DFT results

1. SiAsSe (Pnna), temperature: 300 K: r2SCAN+rVV10 κ-weighted median phonon group velocity for transport along the least conductive direction 1.3 km/s, median τ of heat-carrying phonons along the direction of lowest κ 55 ps
2. LaBS<sub>3</sub> (P2<sub>1</sub>/m), temperature: 300 K: r²SCAN median group speed of heat-carrying modes in the direction of best heat conduction 1.7 km/s, median lifetime of heat-carrying phonons along the direction of highest thermal conductivity 0.84 ps
3. BaSn3O4 (P-62c), at 300 K: r²SCAN κ-weighted median phonon group velocity for transport along the least conductive direction 1.3 km/s, median τ of heat-carrying phonons along the direction of lowest κ 36 ps
4. Ga<sub>2</sub>S<sub>3</sub> (gallium(III) sulfide) (Imm2), temperature: 600 K: r²SCAN median group speed of heat-carrying modes in the direction of best heat conduction 2.2 km/s, median lifetime of heat-carrying phonons along the direction of highest thermal conductivity 9.3 ps
5. CsDyCdSe<sub>3</sub> (Cmcm), temperature: 300 K: r2SCAN+rVV10 κ-weighted median phonon group velocity for transport along the least conductive direction 0.80 km/s, median τ of heat-carrying phonons along the direction of lowest κ 13 ps
6. NiSiSe3 (C2/m), at 600 K: r2SCAN+rVV10 κ-weighted median phonon group velocity for transport along the least conductive direction 1.0 km/s, median τ of heat-carrying phonons along the direction of lowest κ 14 ps
7. Rb<sub>2</sub>MnP<sub>2</sub>S<sub>6</sub> (P2<sub>1</sub>/c), temperature: 300 K: r2SCAN+rVV10 κ-weighted median phonon group velocity for transport along the least conductive direction 1.2 km/s, median τ of heat-carrying phonons along the direction of lowest κ 6.3 ps
8. Nb<sub>2</sub>NiSe<sub>2</sub>S<sub>4</sub> (C2/m), temperature: 300 K: r2SCAN+rVV10 median group speed of heat-carrying modes in the direction of best heat conduction 2.9 km/s, median lifetime of heat-carrying phonons along the direction of highest thermal conductivity 20 ps
9. ErSCl (Pmmn), at 600 K: r2SCAN+rVV10 κ-weighted median phonon group velocity for transport along the least conductive direction 0.99 km/s, median τ of heat-carrying phonons along the direction of lowest κ 17 ps
10. SrNb<sub>2</sub>O<sub>6</sub> (strontium metaniobate) (C2/m), temperature: 300 K: r²SCAN κ-weighted median phonon group velocity for transport along the least conductive direction 1.9 km/s, median τ of heat-carrying phonons along the direction of lowest κ 11 ps
11. CrPS<sub>4</sub> (chromium thiophosphate) (P-1), temperature: 600 K: r2SCAN+rVV10 κ-weighted median phonon group velocity for transport along the least conductive direction 1.1 km/s, median τ of heat-carrying phonons along the direction of lowest κ 7.4 ps
12. RbLuO<sub>2</sub> (R-3m), temperature: 300 K: r²SCAN κ-weighted median phonon group velocity for transport along the least conductive direction 1.6 km/s, median τ of heat-carrying phonons along the direction of lowest κ 12 ps
13. PdSiSe<sub>3</sub> (C2/m), temperature: 300 K: r2SCAN+rVV10 median group speed of heat-carrying modes in the direction of best heat conduction 2.2 km/s, median lifetime of heat-carrying phonons along the direction of highest thermal conductivity 17 ps
14. ZrPO<sub>4</sub> (Cm), temperature: 300 K: r²SCAN κ-weighted median phonon group velocity for transport along the least conductive direction 2.1 km/s, median τ of heat-carrying phonons along the direction of lowest κ 12 ps
15. LiUNbO6 (P21/c), at 300 K: r²SCAN κ-weighted median phonon group velocity for transport along the least conductive direction 2.2 km/s, median τ of heat-carrying phonons along the direction of lowest κ 8.9 ps
16. AgCuPO<sub>4</sub> (I-4), temperature: 300 K: r²SCAN κ-weighted median phonon group velocity for transport along the least conductive direction 1.5 km/s, median τ of heat-carrying phonons along the direction of lowest κ 15 ps